Simulation summary

rSCAN gives the orthorhombic BeZnTe2 (010) surface (space group Pna21, no. 33) (16.5 Å thick film) a surface EA of 3.15 eV.
r2SCAN+rVV10 predicts that Sc3MgN (space group Pm-3m) (partner: Mg(0001)) has a work of adhesion to Mg(0001) (r2SCAN+rVV10) of 2.26 J/m^2 and an adhesion-to-cohesion ratio for contact with magnesium (0001) at the r²SCAN-rVV10 level of 1.60.
r²SCAN gives monoclinic Ni2RhBi4 (space group C2/m, no. 12) a stiffness matrix element C46 of 8.8 GPa.
r²SCAN gives tetragonal TiCo4Ge3 (space group I4/mmm, no. 139) a net magnetic moment μ of 0.48 Bohr magnetons per atom.
r2SCAN+rVV10 predicts that monoclinic thallous carbonate (space group C2/m, no. 12) has a modulus of rigidity of 10.0 GPa, a Young's modulus of elasticity of 26.4 GPa, a Poisson's ratio ν of 0.32, a ρ_calc of 7.60 g/cm^3, a bulk modulus of 24.8 GPa and a universal anisotropy index (5G_V/G_R + K_V/K_R − 6) of 1.1. Measurements on Tl2CO3 (C2/m) find a density of 7.11 g/cm³ (monoclinic, 298 K).
r²SCAN predicts that hexagonal Zr3Fe4Ge2 (space group P-62m, no. 189) has a bulk resistivity times mean free path along the axis where the product is largest of 36.1 ×10⁻¹⁶ Ω m².
r2SCAN+U predicts that orthorhombic CsFePO4·6H2O (space group Imm2, no. 44) (remark: has imaginary modes) has a largest imaginary phonon frequency of -83 cm^-1, a phonon cutoff frequency of 3392 cm^-1 and a highest LO phonon frequency at Γ of 3339 cm^-1.
r2SCAN+U+rVV10 predicts that triclinic MnMo2O8 (space group P-1, no. 2) (evaluated at temperature T = 600 K) has a frequency at 50% cumulative lattice thermal conductivity of 60 cm^-1 and a frequency at 90% cumulative lattice thermal conductivity of 264 cm^-1.
r²SCAN predicts that perovskite-type rubidium niobate (space group Amm2, no. 38) has a modulus of rigidity of 41 GPa and a Young's modulus of elasticity of 108 GPa.
r²SCAN gives triclinic lithium pertechnetate (space group P-1, no. 2) a formation energy of -1.79 eV per atom.
r²SCAN predicts that the tetragonal K2ZnSiTe4 (110) surface (space group I-42m, no. 121) has a surface ionization potential (IP) of 3.31 eV.
r²SCAN predicts that monoclinic Sr2InHfO6 (space group P21/c, no. 14) has a magnitude of the In quadrupole coupling constant of 22.8 MHz, a max. NQR freq. (In) of 3.69 MHz, a main component V_zz of the EFG tensor at Hf of 2.48 ×10²¹ V/m², an asymmetry parameter of the electric field gradient at Hf of 0.09, a magnitude of the Hf quadrupole coupling constant of 202 MHz and a max. NQR freq. (Hf) of 43.3 MHz.
r²SCAN gives neutral V(Ba) in tetragonal Ba2ScO4 (space group I4/mmm, no. 139) (Ba-rich) a defect formation energy (no ionic relaxation) of 9.40 eV and a ΔM_net of 0.0 μ_B.
r²SCAN predicts that BiSbTe3 (space group P21/m) has a lowest optical-branch frequency at the BZ center (negative for an imaginary mode) of 27.86 cm^-1.
r²SCAN predicts that rhombohedral Ta2AlC (space group R3m, no. 160) (remark: metallic, and in good metals electrons carry most of the heat) has a κ_el at 300 K from the Wiedemann–Franz relation of 54 W m-1 K-1, a B/G of 1.64, a v_l of 5.67 km/s, a S-wave velocity V_S of 3.29 km/s, an average sound velocity of 3.65 km/s, a Debye temperature of 448 K and a glass limit of κ_lat of 1.2 W m-1 K-1. Experimentally, Ta2AlC (211 MAX phase, P63/mmc) has a longitudinal speed of sound of 5350 m/s, a transverse speed of sound of 3250 m/s and a Debye temperature of 326 K (calorimetric).
r2SCAN+U gives trigonal cobalt(II) antimonate (space group P321, no. 150) a mean Co Bader volume of 8.5 Å3, a mean Sb Bader volume of 9.0 Å3 and a mean O Bader volume of 12.0 Å3.
HSE gives V(Sb) in trigonal Li3DySb2 (space group P-3m1, no. 164) (remark: further charges may be stable; 4f levels left out) a (+1/0) level relative to the valence band maximum of 0.12 eV and a (+1/0) level's depth below the conduction band minimum of 0.00 eV.
r²SCAN gives tetragonal CaSc3Ru2 (space group P4/mmm, no. 123) a cell volume per atom of 21.2 Å3/atom.
r²SCAN gives La3Ru2Ga4 (space group C2/m) a formation energy of -0.60 eV per atom.
GGA-PBEsol predicts that the rhombohedral Ba4N2HBr (11-20) surface (space group R-3m, no. 166) (8.0 Å thick film) has a calculated band gap of 1.13 eV.
r2SCAN+U shifted to the HSE06 gap gives tetragonal RbAcMo2O7 (space group P4/mmm, no. 123) a n_o(589 nm) of 2.35 and a refractive index n_c at 589 nm of 2.30.
r2SCAN+rVV10 gives triclinic Rh4Si5Se3 (space group P1, no. 1) a formation energy of -0.52 eV per atom.
LDA gives Heusler MnPd2In a net magnetic moment μ of 0.99 Bohr magnetons per atom.
r2SCAN+U+rVV10 predicts that rhombohedral AlMoF6 (space group R-3, no. 148) has a ρ_calc of 4.17 g/cm^3 and a decomposition energy ΔE_d (compound minus competing phases) of -2 meV per atom.
r²SCAN gives AgH2F3 (space group C2/c) a m*_DOS (electrons) of 0.56 mₑ, a N_C (300 K) of 1e+19 cm⁻³, a gap to the next-higher conduction band of 3.91 eV, an effective mass of holes of 8.4 mₑ, an effective hole mass for density of states calculations of 16 mₑ and a VB effective density of states at 300 K of 1.5e+21 cm⁻³.
r2SCAN+rVV10 predicts that the Al(001)–TiO2(101) (rutile structure) interface has an interface spacing of 1.25 angstrom.
r2SCAN+U gives orthorhombic FeAlTiO5 (space group Cmc21, no. 36) (evaluated at temperature T = 600 K) a frequency at 50% cumulative lattice thermal conductivity of 75 cm^-1 and a frequency at 90% cumulative lattice thermal conductivity of 241 cm^-1.
HSE predicts that V(O) in orthorhombic Mg2(SeO3)F2 (space group Pnma, no. 62) (4c position, (x, y, z) = (0.16, 0.25, 0.1)) has a (+2/+1) level relative to the valence band maximum of 1.87 eV, a (+2/+1) level's depth below the conduction band minimum of 4.93 eV, a (+1/0) level relative to the valence band maximum of 2.62 eV and a (+1/0) level's depth below the conduction band minimum of 4.19 eV.
r²SCAN gives rhombohedral YAu4Zn2Al (space group R-3m, no. 166) a density of states at the Fermi energy of 0.31 per eV per atom.
GGA-PBEsol gives tetragonal Fe8B3C (space group P422, no. 89) (remark: without LO-TO splitting) a top zone-centre optical mode of 586 cm^-1.
r2SCAN+U+rVV10 predicts that MgNiBr4 (space group R-3m) has a formation energy relative to the convex hull of 8 meV per atom and a ρ_calc of 4.45 g/cm^3.
r2SCAN with HSE06's shift predicts that Ge34As8Te58 glass (remark: a learned potential made the glass) has an index of refraction at 1550 nm of 4.414.